DFT results

Q: What does HSE06 give for orthorhombic InPSZn (Pmn21)?
A: The volume of the unit cell (16 atoms) is 365.9 Å³ and the volume per atom is 22.87 Å³.

Q: What does PBEsol give for triclinic lithium magnesium borate (P-1)?
A: The volume of the unit cell is 114.3 Å³, the number of formula units Z is 2 and the volume per atom is 9.527 Å³.

Task: estimate the r²SCAN result for orthorhombic GeI4Li2 (Pnma).
Answer: unit cell volume 938.6 Å³ and number of formula units Z 4

Q: What does r2SCAN+rVV10 give for hexagonal AlGeSe (P63mc)?
A: The unit-cell volume is 290.2 Å³ and the number of atoms in the cell is 12.

Task: estimate the r2SCAN+rVV10 result for monoclinic CoRbSe3Zr (P21/m).
Answer: volume of the conventional unit cell (Z = 2) 309.0 Å³ and volume per atom 25.75 Å³

Q: What does vdW-DF3-opt2 give for Mg4RhPd2Ag (R-3m)?
A: The conventional cell volume (hexagonal axes) is 383.1 Å³ and the number of formula units Z is 3.

Task: estimate the PBE result for tetragonal Ni6PbSb (P4/mmm).
Answer: volume of the unit cell 107.3 Å³ and number of atoms in the cell 8

Task: estimate the PET-OMat-S (machine-learned potential) result for rhombohedral BiFe2O6Ru (R3).
Answer: cell volume (hexagonal axes) 359.0 Å³ and number of atoms in the cell 30

Q: What does rev-vdW-DF2 give for trigonal SSeTe2W2 (P3m1)?
A: The conventional cell volume is 133.3 Å³ and the number of formula units Z is 1.

Q: What does r²SCAN give for monoclinic InPd4Pt2 (C2/m)?
A: The unit cell volume is 217.8 Å³ and the number of formula units Z is 2.

Q: What does r2SCAN+SOC give for Ta3W2CN4 (P3m1)?
A: The unit cell volume (10 atoms) is 106.0 Å³.

Q: What does r²SCAN give for trigonal Ag7Hg2 (P-3m1)?
A: The conventional cell volume is 167.7 Å³ and the number of formula units Z is 1.

Q: What does PET-OMAD-S (machine-learned potential) give for orthorhombic BeMg (Pmma)?
A: The conventional cell volume is 58.34 Å³ and the number of atoms in the cell is 4.

Task: estimate the SOGGA result for cubic Cs3NaS (Pm-3m).
Answer: volume of the unit cell (5 atoms) 305.0 Å³ and volume per atom 61.00 Å³

Q: What does r²SCAN give for Ca5Ni9As7 (P-6)?
A: The volume of the conventional unit cell is 350.9 Å³, the number of atoms in the cell is 21 and the volume per atom is 16.71 Å³.

Q: What does r²SCAN give for C11b PdZr2?
A: The volume of the unit cell is 120.1 Å³ and the number of atoms in the cell is 6.

Task: estimate the r²SCAN result for orthorhombic aluminium niobate (Pbcn).
Answer: unit cell volume 240.8 Å³, number of atoms in the cell 24 and volume per atom 10.03 Å³

Task: estimate the r²SCAN result for rhombohedral Cu6GaPd12 (R-3).
Answer: volume of the unit cell (hexagonal axes) 791.7 Å³, number of formula units Z 3 and volume per atom 13.89 Å³

Task: estimate the HSE06 result for hexagonal MoRu5 (P-62m).
Answer: volume of the unit cell 81.22 Å³ and number of formula units Z 1

Q: What does PBEsol give for tetragonal Ge3Pb6Sn (I-4m2)?
A: The unit-cell volume is 694.8 Å³, the number of formula units Z is 2 and the volume per atom is 34.74 Å³.

Q: What does r²SCAN give for triclinic BiCuLa12Mg5O36Pt5 (P-1)?
A: The cell volume V (60 atoms) is 763.2 Å³ and the volume per atom is 12.72 Å³.

Task: estimate the LDA result for chalcopyrite zinc germanium arsenide.
Answer: volume of the unit cell (16 atoms) 347.5 Å³

Q: What does HSE06 give for Pt3Pd2Cu (P-3m1)?
A: The cell volume is 87.51 Å³, the number of atoms in the cell is 6 and the volume per atom is 14.59 Å³.

Q: What does r²SCAN give for trigonal IrNaS2 (P-3m1)?
A: The volume of the conventional unit cell is 71.82 Å³ and the number of atoms in the cell is 4.

Task: estimate the r²SCAN result for monoclinic GaO2Sr3 (C2/m).
Answer: unit cell volume 3273 Å³ and number of formula units Z 24

Q: What does PBEsol give for monoclinic Ba2PdPtTe2 (Pc)?
A: The cell volume (12 atoms) is 338.4 Å³.

Q: What does PBEsol give for LaHgPO (P4/nmm)?
A: The unit cell volume is 153.0 Å³ and the number of formula units Z is 2.

Q: What does SCAN give for hexagonal In2Pt3Sr (P6/mmm)?
A: The cell volume V is 121.6 Å³, the number of atoms in the cell is 6 and the volume per atom is 20.26 Å³.

Q: What does optB86b-vdW give for rhombohedral CGaHf2 (R-3m)?
A: The unit cell volume (hexagonal axes, 12 atoms) is 192.6 Å³ and the volume per atom is 16.05 Å³.

Task: estimate the r²SCAN result for rhombohedral N2TiZr (R-3m).
Answer: cell volume (hexagonal axes) 129.8 Å³ and number of formula units Z 3

Task: estimate the SevenNet-0 (machine-learned potential) result for Ti2CoGe (F-43m).
Answer: unit cell volume (Z = 4) 226.8 Å³

Q: What does r²SCAN give for tetragonal AgAl5CuPt (P4mm)?
A: The conventional cell volume (Z = 1) is 120.0 Å³ and the volume per atom is 14.99 Å³.